{"formula": "Zr3PdPt2Zn3", "sg": "P-62m", "xc": "r2SCAN meta-GGA", "reflectance (450 nm) [%]": 53, "reflectance (550 nm) [%]": 57, "reflectance (633 nm) [%]": 56, "reflectance (650 nm) [%]": 56}
{"formula": "Ag1 Br2 Cl1 Na2", "sg": "I4/mmm", "xc": "r2SCAN+rVV10", "energy above hull [meV/atom]": 37, "cohesive energy [eV/atom]": 3.04, "density [g/cm³]": 4.07}